* C17H18N2O3 (space group P-1): r2SCAN+rVV10 unit cell volume (80 atoms) 696.8 Å³
* RuSe2 (ruthenium diselenide) (space group Pa-3): rVV10 unit cell volume (12 atoms) 225.2 Å³
* Al2 Be2 Cs1 Sb1 Te4 (space group P-42_1m): HSE06+D3 unit cell volume 554.2 Å³, number of atoms in the cell 20
* wurtzite manganese monoxide (space group P6_3mc): r2SCAN+U unit cell volume 53.20 Å³, number of formula units Z 2
* Br1 Cl1 O6 Tl2 (space group R3m): r²SCAN unit cell volume (hexagonal axes) 526.0 Å³, number of formula units Z 3
* Cd1 Hg1 Mg1 S3 (space group P3m1): WC unit cell volume 290.6 Å³, number of formula units Z 2
* Cu2 Ni1 Zr1 (space group P2_1/c): r²SCAN unit cell volume 880.6 Å³, number of formula units Z 16
* Ni2AlGe2 (space group P-3m1): r²SCAN unit cell volume 69.25 Å³, number of atoms in the cell 5, volume per atom 13.85 Å³
* K3P (potassium phosphide) (space group P6_3/mmc): MACE-MPA-0 (machine-learned potential) unit cell volume 282.3 Å³, number of formula units Z 2, volume per atom 35.29 Å³
* MnN (manganese mononitride) (space group I-4m2): PET-OMat-S (machine-learned potential) unit cell volume (4 atoms) 39.85 Å³
* AuCu3-type YIn3: r²SCAN unit cell volume 98.20 Å³, number of atoms in the cell 4, volume per atom 24.55 Å³
* Zn2VO4 (space group Imma): GGA-PBE unit cell volume 304.9 Å³, number of atoms in the cell 28
* Cu1 Ga1 Hg2 Se4 (space group I-42m): HSE unit cell volume 410.1 Å³, number of formula units Z 2, volume per atom 25.63 Å³
* Nb2 O8 Ti1 W1 (space group Cm): r²SCAN unit cell volume 311.2 Å³, number of atoms in the cell 24
* NbO (niobium monoxide) (space group Pm-3m): r²SCAN unit cell volume (6 atoms) 75.00 Å³, volume per atom 12.50 Å³
* Ga4 S2 Se1 Te1 (space group P3m1): PET-MAD-S 1.6+D3(BJ) (machine-learned potential) unit cell volume 386.1 Å³, number of formula units Z 2
* AlPS4 (aluminum thiophosphate) (space group P2_1/c): r2SCAN+rVV10 unit cell volume (24 atoms) 583.2 Å³
* Nb2CSn MAX phase: PET-MAD-S 1.6 (machine-learned potential) unit cell volume (8 atoms) 127.8 Å³, volume per atom 15.97 Å³
* Cr1 Te4 Ti1 (space group P2/m): r2SCAN+rVV10 unit cell volume 164.6 Å³, number of formula units Z 1, volume per atom 27.44 Å³
* Ce1 Cl8 Cs1 Sn2 (space group P-1): r2SCAN+U unit cell volume 413.6 Å³, number of atoms in the cell 12, volume per atom 34.47 Å³
* LaPd2Ge2 (space group I4/mmm): GGA-PBEsol unit cell volume (10 atoms) 189.9 Å³
* NaHgS (space group C2/m): WC unit cell volume 302.9 Å³, number of formula units Z 4
* hcp lanthanum (space group P6_3/mmc): GGA-PBEsol unit cell volume (2 atoms) 68.96 Å³
* Au1 Fe2 Rh1 (space group C2/m): HSE unit cell volume 114.5 Å³, number of atoms in the cell 8